Crystal & Symmetry & Functional & Result \\
\hline
C16H22Br2N2 & P-1, No. 2 & r²SCAN+rVV10 & field gradient Vzz (N) -1.69 ×10²¹ V/m²; field gradient's asymmetry (N) 0.26; quadrupole coupling size (N) 0.837 MHz; highest NQR line (N) 0.683 MHz; field gradient Vzz (Br) 2.95 ×10²¹ V/m²; field gradient's asymmetry (Br) 0.51 \\
cesium sodium thallium antimonide (Cs2NaTlSb2) & Ibam, No. 72 & r²SCAN+rVV10 & field gradient Vzz (Cs) -3.64 ×10²¹ V/m²; field gradient's asymmetry (Cs) 0.20; quadrupole coupling size (Cs) 0.302 MHz; highest NQR line (Cs) 0.064 MHz; field gradient Vzz (Na) 0.62 ×10²¹ V/m²; field gradient's asymmetry (Na) 0.53 \\
Br6I2MnNa6 & Fm-3m, No. 225 & r²SCAN+U+rVV10 & field gradient Vzz (Na) 0.34 ×10²¹ V/m²; field gradient's asymmetry (Na) 0.79; quadrupole coupling size (Na) 0.862 MHz; highest NQR line (Na) 0.474 MHz; field gradient Vzz (Mn) 0.00 ×10²¹ V/m²; field gradient Vzz (I) 0.00 ×10²¹ V/m² \\
Ta6Mo5Co & Immm & r2SCAN & field gradient Vzz (Co) 1.11 ×10²¹ V/m²; field gradient's asymmetry (Co) 0.16; quadrupole coupling size (Co) 11.3 MHz; highest NQR line (Co) 2.41 MHz \\
scandium molybdenum oxide (Sc3MoO6) & R-3, No. 148 & r²SCAN+U & field gradient Vzz (Sc) -3.06 ×10²¹ V/m²; field gradient's asymmetry (Sc) 0.96; quadrupole coupling size (Sc) 16.3 MHz; highest NQR line (Sc) 3.14 MHz \\
Br2ClSc2 & C2/m, No. 12 & r²SCAN+rVV10 & field gradient Vzz (Cl) -1.47 ×10²¹ V/m²; field gradient's asymmetry (Cl) 0.60; quadrupole coupling size (Cl) 2.91 MHz; highest NQR line (Cl) 1.54 MHz \\
lanthanum bismuth titanium oxide (La2Bi2Ti3O12) & Fmm2, No. 42 & r2SCAN & field gradient Vzz (La) 1.93 ×10²¹ V/m²; field gradient's asymmetry (La) 0.15; quadrupole coupling size (La) 9.63 MHz; highest NQR line (La) 2.06 MHz; field gradient Vzz (Bi) -45.1 ×10²¹ V/m²; field gradient's asymmetry (Bi) 0.18 \\
Cu2(NO3)4·5H2O & C2/c, No. 15 & r²SCAN+U+rVV10 & field gradient Vzz (Cu) -16.7 ×10²¹ V/m²; field gradient's asymmetry (Cu) 0.09; quadrupole coupling size (Cu) 88.7 MHz; highest NQR line (Cu) 44.4 MHz \\
B2CaPd6PtSr2 & R-3m, No. 166 & r2SCAN & field gradient Vzz (Sr) -1.14 ×10²¹ V/m²; field gradient's asymmetry (Sr) 0.00; quadrupole coupling size (Sr) 8.38 MHz; highest NQR line (Sr) 1.40 MHz; field gradient Vzz (Ca) 3.92 ×10²¹ V/m²; field gradient's asymmetry (Ca) 0.00 \\
francium indium chloride (Fr5InCl6) & C2/m, No. 12 & r²SCAN+rVV10 & field gradient Vzz (In) 0.58 ×10²¹ V/m²; field gradient's asymmetry (In) 0.14; quadrupole coupling size (In) 10.7 MHz; highest NQR line (In) 1.79 MHz \\
Ga2O7Rb2Sb2 & P-3m1, No. 164 & r2SCAN & field gradient Vzz (Rb) 2.30 ×10²¹ V/m²; field gradient's asymmetry (Rb) 0.00; quadrupole coupling size (Rb) 7.41 MHz; highest NQR line (Rb) 3.71 MHz; field gradient Vzz (Ga) -1.46 ×10²¹ V/m²; field gradient's asymmetry (Ga) 0.00 \\
SrCaPtGa intermetallic & Amm2, No. 38 & r2SCAN & field gradient Vzz (Sr) -4.15 ×10²¹ V/m²; field gradient's asymmetry (Sr) 0.44; quadrupole coupling size (Sr) 30.6 MHz; highest NQR line (Sr) 5.02 MHz; field gradient Vzz (Ca) -1.22 ×10²¹ V/m²; field gradient's asymmetry (Ca) 0.05 \\
Cl4I2Tl2W & C2/m, No. 12 & r²SCAN+U+rVV10 & field gradient Vzz (Tl) 10.3 ×10²¹ V/m²; field gradient's asymmetry (Tl) 0.07; field gradient Vzz (W) -14.9 ×10²¹ V/m²; field gradient's asymmetry (W) 0.04; field gradient Vzz (I) 32.1 ×10²¹ V/m²; field gradient's asymmetry (I) 0.07 \\
barium calcium rhenium nitride (Ba3CaRe2N6) & P-3m1, No. 164 & r2SCAN & field gradient Vzz (Ca) -2.58 ×10²¹ V/m²; field gradient's asymmetry (Ca) 0.00; quadrupole coupling size (Ca) 2.55 MHz; highest NQR line (Ca) 0.546 MHz; field gradient Vzz (Re) 55.7 ×10²¹ V/m²; field gradient's asymmetry (Re) 0.00 \\
Ca5ClCr3O12 & P63, No. 173 & r²SCAN+U & field gradient Vzz (Cr) 8.12 ×10²¹ V/m²; field gradient's asymmetry (Cr) 0.47; quadrupole coupling size (Cr) 29.4 MHz; highest NQR line (Cr) 15.2 MHz; field gradient Vzz (Cl) -4.54 ×10²¹ V/m²; field gradient's asymmetry (Cl) 0.00 \\
Ag3Sc3TiTe8 & R-3m & r²SCAN+rVV10 & field gradient Vzz (Ag) 0.82 ×10²¹ V/m²; field gradient's asymmetry (Ag) 0.76; field gradient Vzz (Sc) -0.65 ×10²¹ V/m²; field gradient's asymmetry (Sc) 0.20; quadrupole coupling size (Sc) 3.44 MHz; highest NQR line (Sc) 0.734 MHz \\
cesium lead indium bromide (CsPbInBr4) & I4mm, No. 107 & r²SCAN+rVV10 & field gradient Vzz (In) -12.7 ×10²¹ V/m²; field gradient's asymmetry (In) 0.00; quadrupole coupling size (In) 238 MHz; highest NQR line (In) 39.6 MHz \\
AlC2PZr4 & P-6m2, No. 187 & r2SCAN & field gradient Vzz (Al) -5.33 ×10²¹ V/m²; field gradient's asymmetry (Al) 0.00; quadrupole coupling size (Al) 18.9 MHz; highest NQR line (Al) 5.67 MHz; field gradient Vzz (C) 0.22 ×10²¹ V/m²; field gradient's asymmetry (C) 0.00 \\
scandium chromium iridium antimonide (ScCrIr2Sb2) & Pmn21, No. 31 & r2SCAN & field gradient Vzz (Sc) 0.51 ×10²¹ V/m²; field gradient's asymmetry (Sc) 0.62; quadrupole coupling size (Sc) 2.71 MHz; highest NQR line (Sc) 0.558 MHz; field gradient Vzz (Cr) -0.32 ×10²¹ V/m²; field gradient's asymmetry (Cr) 0.80 \\
C15H12ClN5O & P21, No. 4 & r²SCAN+rVV10 & field gradient Vzz (O) -14.8 ×10²¹ V/m²; field gradient's asymmetry (O) 0.28; quadrupole coupling size (O) 9.16 MHz; highest NQR line (O) 2.71 MHz; field gradient Vzz (Cl) 34.8 ×10²¹ V/m²; field gradient's asymmetry (Cl) 0.14 \\
LaRhPtAl5 & Imm2 & r2SCAN & field gradient Vzz (La) 16.0 ×10²¹ V/m²; field gradient's asymmetry (La) 0.19; quadrupole coupling size (La) 79.9 MHz; highest NQR line (La) 17.1 MHz; field gradient Vzz (Rh) 0.60 ×10²¹ V/m² \\
strontium gallium germanide (SrGaGe) & P3m1, No. 156 & r2SCAN & field gradient Vzz (Sr) 1.74 ×10²¹ V/m²; field gradient's asymmetry (Sr) 0.00; quadrupole coupling size (Sr) 12.8 MHz; highest NQR line (Sr) 2.14 MHz; field gradient Vzz (Ga) 0.21 ×10²¹ V/m²; field gradient's asymmetry (Ga) 0.00 \\
silver copper gold fluoride (Ag2CuAuF6) & P-1, No. 2 & r2SCAN & field gradient Vzz (Ag) -8.51 ×10²¹ V/m²; field gradient's asymmetry (Ag) 0.36; field gradient Vzz (Cu) -18.0 ×10²¹ V/m²; field gradient's asymmetry (Cu) 0.37; quadrupole coupling size (Cu) 95.9 MHz; highest NQR line (Cu) 49.0 MHz \\
lanthanum yttrium arsenide (La2YAs2) & P4/mbm, No. 127 & r²SCAN+rVV10 & field gradient Vzz (As) -0.76 ×10²¹ V/m²; field gradient's asymmetry (As) 0.94; quadrupole coupling size (As) 5.75 MHz; highest NQR line (As) 3.27 MHz \\
manganese chromium niobium telluride (MnCrNbTe4) & Cm, No. 8 & r2SCAN & field gradient Vzz (Mn) -2.34 ×10²¹ V/m²; field gradient's asymmetry (Mn) 0.88; quadrupole coupling size (Mn) 18.7 MHz; highest NQR line (Mn) 5.05 MHz; field gradient Vzz (Cr) 0.98 ×10²¹ V/m²; field gradient's asymmetry (Cr) 0.09 \\
Li2PbSSe3Si & Cm, No. 8 & r2SCAN & field gradient Vzz (Si) -0.35 ×10²¹ V/m²; field gradient's asymmetry (Si) 0.08; field gradient Vzz (S) 10.3 ×10²¹ V/m²; field gradient's asymmetry (S) 0.57; quadrupole coupling size (S) 17.2 MHz; highest NQR line (S) 9.06 MHz \\
C12H15Cl2NO4 & P-1, No. 2 & r²SCAN+rVV10 & field gradient Vzz (N) -3.14 ×10²¹ V/m²; field gradient's asymmetry (N) 0.82; quadrupole coupling size (N) 1.55 MHz; highest NQR line (N) 1.48 MHz \\
Ba2PbCeO6 & R-3 & r2SCAN & field gradient Vzz (Ce) 3.91 ×10²¹ V/m²; field gradient's asymmetry (Ce) 0.00; field gradient Vzz (O) 6.09 ×10²¹ V/m²; field gradient's asymmetry (O) 0.17; quadrupole coupling size (O) 3.77 MHz; highest NQR line (O) 1.12 MHz \\
Br2Cl2Cs2Eu & I4/mmm, No. 139 & r²SCAN+rVV10 & field gradient Vzz (Cl) 1.30 ×10²¹ V/m²; field gradient's asymmetry (Cl) 0.87; quadrupole coupling size (Cl) 2.57 MHz; highest NQR line (Cl) 1.44 MHz \\
FeCl2·2H2O & C2/m & r²SCAN+U+rVV10 & field gradient Vzz (Fe) 15.4 ×10²¹ V/m²; field gradient's asymmetry (Fe) 0.03; field gradient Vzz (O) -15.8 ×10²¹ V/m²; field gradient's asymmetry (O) 0.58; quadrupole coupling size (O) 9.80 MHz; highest NQR line (O) 2.78 MHz \\
Pt5In intermetallic & Cmmm, No. 65 & r2SCAN & field gradient Vzz (In) 2.10 ×10²¹ V/m²; field gradient's asymmetry (In) 0.34; quadrupole coupling size (In) 39.1 MHz; highest NQR line (In) 6.46 MHz \\
scandium vanadium carbide (Sc3VC3) & Cmcm, No. 63 & r2SCAN & field gradient Vzz (V) -12.6 ×10²¹ V/m²; field gradient's asymmetry (V) 0.86; quadrupole coupling size (V) 15.9 MHz; highest NQR line (V) 3.13 MHz \\